## orthorhombic BiP2O6 (space group Cmcm, orthorhombic)
r2SCAN results
conventional cell volume (36 atoms): 524.2 Å³

## tetragonal VMn5Ga4 (space group P4/mmm, tetragonal)
r2SCAN results
conventional cell volume (10 atoms): 142.8 Å³

## ScMn2In4 (space group I4/mmm)
PBEsol results
conventional cell volume (14 atoms): 268.2 Å³
volume per atom: 19.16 Å³

## orthorhombic AgBi3 (space group Cmmm, orthorhombic)
PBEsol results
conventional cell volume: 219.1 Å³
number of formula units Z: 2

## orthorhombic Nb2CN (space group Imm2, orthorhombic)
PBEsol results
conventional cell volume: 87.53 Å³
number of atoms in the cell: 8
volume per atom: 10.94 Å³

## rhombohedral Hf3N2S (space group R-3m, rhombohedral)
r2SCAN results
conventional cell volume (hexagonal axes, Z = 3): 241.6 Å³
volume per atom: 13.42 Å³

## Tc5ZnGa3Si6 (space group P-1)
r2SCAN results
conventional cell volume (30 atoms): 398.7 Å³
volume per atom: 13.29 Å³

## AgMn4AsTe3 (space group Pmm2)
r²SCAN+rVV10 results
conventional cell volume (Z = 1): 232.3 Å³

## monoclinic Pd2Au8Ag (space group C2/m, monoclinic)
PET-MAD-S 1.6 (machine-learned potential) results
conventional cell volume (22 atoms): 379.4 Å³

## NiPd2Be3 (space group P4/mmm)
PBEsol results
conventional cell volume (6 atoms): 61.14 Å³

## Co2RhNiP2 (space group P-62m)
PBE results
conventional cell volume: 210.0 Å³
number of formula units Z: 3

## rhombohedral LaOH (space group R-3m, rhombohedral)
MS0 results
conventional cell volume (hexagonal axes): 280.5 Å³
number of formula units Z: 6
volume per atom: 15.58 Å³

## ThCr2Si2-type LaCo2Si2 (space group I4/mmm)
WC results
conventional cell volume: 157.3 Å³
number of formula units Z: 2

## AlVO4 (space group F-43m)
PBEsol results
conventional cell volume: 506.4 Å³
number of atoms in the cell: 24

## In2Al4As5Sb (space group P3m1)
HSE06 results
conventional cell volume (12 atoms): 308.2 Å³

## orthorhombic Nb11Os (space group Immm, orthorhombic)
LDA results
conventional cell volume (24 atoms): 404.0 Å³

## monoclinic BiBr3 (space group C2/m, monoclinic)
PBE+D3(BJ) results
conventional cell volume: 566.7 Å³
number of atoms in the cell: 16

## orthorhombic Pt2PbSb (space group Pmmn, orthorhombic)
PBEsol results
conventional cell volume: 169.8 Å³
number of atoms in the cell: 8

## rhombohedral GaAlAsSb (space group R3m, rhombohedral)
PET-OMat-S (machine-learned potential) results
conventional cell volume (hexagonal axes): 320.3 Å³
number of formula units Z: 3
volume per atom: 26.69 Å³

## monoclinic BaSrGeSe4 (space group P21/m, monoclinic)
r²SCAN+rVV10 results
conventional cell volume (14 atoms): 413.6 Å³
volume per atom: 29.54 Å³

## tetragonal Zn2SiGeSb4 (space group I-4, tetragonal)
MS-PBEl results
conventional cell volume: 451.0 Å³
number of atoms in the cell: 16

## tetragonal HgSnAs2 (space group I-42d, tetragonal)
LDA results
conventional cell volume: 437.2 Å³
number of atoms in the cell: 16
volume per atom: 27.33 Å³

## tetragonal PtZn4 (space group I4/m, tetragonal)
r2SCAN results
conventional cell volume: 139.7 Å³
number of atoms in the cell: 10
volume per atom: 13.97 Å³

## orthorhombic CaZnSn (space group Cmc21, orthorhombic)
PBEsol results
conventional cell volume: 274.3 Å³
number of atoms in the cell: 12

## trigonal BaMg3CrO4(PO4)2 (space group P-3, trigonal)
r²SCAN+rVV10 results
conventional cell volume: 456.8 Å³
number of formula units Z: 2
volume per atom: 12.02 Å³

## cubic NbRhPb (space group F-43m, cubic)
PET-OMAD-S (machine-learned potential) results
conventional cell volume (12 atoms): 239.8 Å³

## trigonal AgAl3S5 (space group P3m1, trigonal)
r²SCANh results
conventional cell volume (9 atoms): 183.2 Å³

## monoclinic BiSbS3 (space group C2/m, monoclinic)
PBE+D3(BJ) results
conventional cell volume (20 atoms): 480.0 Å³

## tetragonal Pb2CdF6 (space group I4/mmm, tetragonal)
optB86b-vdW results
conventional cell volume: 286.9 Å³
number of formula units Z: 2

## hexagonal GaP
PET-MAD-S 1.6 (machine-learned potential) results
conventional cell volume (Z = 2): 80.95 Å³

## tetragonal Li2GeMoN4 (space group I-4, tetragonal)
HSE06 results
conventional cell volume (16 atoms): 188.7 Å³
volume per atom: 11.79 Å³

## tetragonal Hg2SeS (space group P-4m2, tetragonal)
r²SCAN+D3(BJ) results
conventional cell volume: 109.7 Å³
number of atoms in the cell: 4